Calculated properties

Formula; Space group; Case; Functional; Cubic-to-harmonic force ratio in percent at classical thermal displacements; 4ph percentage of the scattering rate of heat-carrying modes; Wigner coherence term as a percentage of total κ_L
Rb2Pt3S4; Fmmm, orthorhombic; at 600 K; r2SCAN+rVV10; 29; 26; 12
AlCr4Se8; F-43m, cubic; at 600 K; r2SCAN meta-GGA; 26; 13; 5
Ca3SF3; R-3; at 300 K; r2SCAN meta-GGA; 20; 8; 12
AlGeO3; P-31m, trigonal; at 300 K; r2SCAN meta-GGA; 13; 2; 1
Ho2O2(CN2); P-3m1; at 600 K; r2SCAN meta-GGA; 22; 21; 10
Sr6Y2Al4O15; C2, monoclinic; at 300 K; r2SCAN meta-GGA; 15; 24; 57